Computed values

We ran r2SCAN on Pd2Cu7Sn3 in Imm2, no. 44 and found that its volume is 14.5 Å³ per atom.
We ran revTPSS on ZrNiGa in P6_3/mmc, no. 194 and found that its density of states within about 0.2 eV of the Fermi level is 0.975 states/eV per atom.
We ran r2SCAN on MoCrC in P2_1/c, no. 14 and found that its mean Bader charge (Mo) is 0.77 e, its mean Bader charge (Cr) is 0.88 e and its mean Bader charge (C) is -1.65 e.
We ran HSE06+SOC on the interface of InAs with Ga0.3125Al0.6875Sb on a (110) GaSb substrate and found that its electron barrier from the first layer into the second is 1.418 eV, its hole barrier from the first layer into the second is -0.351 eV, its calculated first layer's gap is 0.253 eV and its calculated second layer's gap is 1.320 eV.
When V5Ga2C3 in R-3m is calculated with LDA, the bulk modulus is 221 GPa.
We ran r2SCAN on Ti2AgGa in P4/mmm and found that its resistivity times mean free path along worst axis is 20.5 ×10⁻¹⁶ Ω m².
When Na2CoV2O4F6·2H2O in P2_1/c, no. 14 is calculated with r2SCAN+U, the nearest neighbours (O–H) is 0.98 Å, the nearest neighbours (V–O) is 1.63 Å, the nearest neighbours (H–F) is 1.82 Å, the nearest neighbours (V–F) is 1.85 Å, the nearest neighbours (Co–O) is 2.03 Å and the nearest neighbours (Na–F) is 2.23 Å.
When SbGaO3 in Pcca, no. 54 is calculated with PBEsol, the volume is 13.3 Å³ per atom.
When (NH4)2CrF6 in P-3m1, no. 164 is calculated with r2SCAN+U+rVV10, the energy above hull is 60 meV/atom and the density is 2.51 g/cm³.
When PbInI2Cl in Cmcm, no. 63 is calculated with r2SCAN+rVV10, the electrons per atom (filled shells, I 5p) is 5.2, the band centre from the valence band top (filled shells, I 5p) is -1.79 eV, the electrons per atom (filled shells, Cl 3p) is 5.5 and the band centre from the valence band top (filled shells, Cl 3p) is -2.94 eV.
We ran r2SCAN on Rb3KI8 in Cm (remark: without LO-TO splitting) and found that its top optical phonon is 151 cm⁻¹.
When the amorphous SnO2/monolayer MoS2 insulator-semiconductor interface is calculated with r2SCAN with hybrid band edges (remark: a learned potential made the glass; this method failed its lab check), the electron barrier is -1.781 eV and the hole barrier is 2.582 eV.
When Y8GeSb5 in I-4, no. 82 is calculated with r2SCAN+rVV10, the nearest neighbours (Y–Ge) is 2.91 Å and the nearest neighbours (Y–Sb) is 3.04 Å.
We ran rVV10 on a nanosheet of HgSe in Pnma, no. 62 (3 layers thick) and found that its cleavage energy is 0.52 J/m².
We ran r2SCAN on ZrGaAl in P-6m2 and found that its reflectance (450 nm) is 46 %, its reflectance (550 nm) is 49 %, its reflectance (633 nm) is 48 % and its reflectance (650 nm) is 48 %.
We ran r2SCAN+rVV10 on InSnICl2 in P1, no. 1 and found that its field gradient Vzz (In) is -5.17 ×10²¹ V/m², its field gradient's asymmetry (In) is 0.41, its quadrupole coupling size (In) is 96.6 MHz, its highest NQR line (In) is 15.9 MHz, its field gradient Vzz (Sn) is -13.3 ×10²¹ V/m² and its field gradient's asymmetry (Sn) is 0.26.